Simulation summary

Compound & Symmetry & Theory & Result \\
\hline
thallium cadmium chromium bromide (TlCdCrBr6) & P312, no. 149 & PBEsol & unit-cell volume 284.1 Å³; number of formula units Z 1 \\
strontium tin oxide (Sr2SnO3) & P2_1/c, no. 14 & r²SCAN & unit-cell volume (24 atoms) 428.2 Å³ \\
BaBi7Te2 & R-3m & r2SCAN+rVV10 & unit-cell volume (hexagonal axes, 30 atoms) 1068 Å³ \\
Mo2ZrSnS8 & P2/m & rev-vdW-DF2 & unit-cell volume (12 atoms) 242.0 Å³; volume per atom 20.17 Å³ \\
Pd2 Sb1 Si1 Sr1 & I4mm, no. 107 & LDA & unit-cell volume (10 atoms) 199.6 Å³ \\
CdSnO3 & R-3c & SevenNet-0+D3(BJ) (machine-learned potential) & unit-cell volume (hexagonal axes) 378.6 Å³; number of atoms in the cell 30; volume per atom 12.62 Å³ \\
CdHgSeTe & Pmm2 & PET-OMat-S (machine-learned potential) & unit-cell volume 133.8 Å³; number of formula units Z 1; volume per atom 33.45 Å³ \\
Mg-Zn-In compound MgZn6In & P-6m2, no. 187 & r2SCAN+rVV10 & unit-cell volume 130.5 Å³; number of formula units Z 1 \\
Au-In compound Au5In & P-62m, no. 189 & MS-B86bl & unit-cell volume 105.9 Å³; number of formula units Z 1 \\
Rh3CuAl2 & P3m1 & HSE06 & unit-cell volume (Z = 1) 81.23 Å³ \\
W-Ru-Ir-Cu compound WRuIrCu & Pmmm, no. 47 & AM05 & unit-cell volume (Z = 1) 54.04 Å³ \\
titanium nitride (TiN) & P-6m2, no. 187 & OFR2 & unit-cell volume (Z = 1) 19.41 Å³ \\
As1 I1 Te1 & C2/m, no. 12 & HSE06+D3 & unit-cell volume (12 atoms) 384.5 Å³ \\
Ca-Ni-Pd compound CaNiPd & Imma, no. 74 & r²SCAN & unit-cell volume (12 atoms) 202.7 Å³ \\
CdI2-type GeI2 & P-3m1, no. 164 & r2SCAN+D4 & unit-cell volume (3 atoms) 108.7 Å³ \\
potassium cadmium antimonide (KCdSb) & P4/nmm, no. 129 & r2SCAN+rVV10 & unit-cell volume (Z = 2) 188.2 Å³ \\
radium indium oxide (Ra3In4O9) & R-3m, no. 166 & r²SCAN & unit-cell volume (hexagonal axes) 760.3 Å³; number of atoms in the cell 48 \\
ordered CsK0.5Rb0.5S3 & Cm, no. 8 & PBEsol & unit-cell volume 605.4 Å³; number of atoms in the cell 20 \\
Ga3 P1 Sb2 & P3m1, no. 156 & PET-OMAD-S (machine-learned potential) & unit-cell volume (Z = 1) 153.3 Å³ \\
As7 Cd4 Ce1 Li1 Sr4 & P6_3/mmc, no. 194 & r²SCAN & unit-cell volume (Z = 2) 888.4 Å³ \\
V2MoS6 & C2/m & r2SCAN+rVV10 & unit-cell volume 311.6 Å³; number of atoms in the cell 18; volume per atom 17.31 Å³ \\
thallium tantalum selenide (TlTaSe4) & P-6m2, no. 187 & rev-vdW-DF2 & unit-cell volume 143.0 Å³; number of atoms in the cell 6; volume per atom 23.83 Å³ \\
Au1 Bi1 O1 Te1 & Cmme, no. 67 & MACE-MPA-0 (machine-learned potential) & unit-cell volume 355.8 Å³; number of atoms in the cell 16 \\
Cu2 O3 Si1 & P2_12_12_1, no. 19 & r²SCAN & unit-cell volume (24 atoms) 259.9 Å³ \\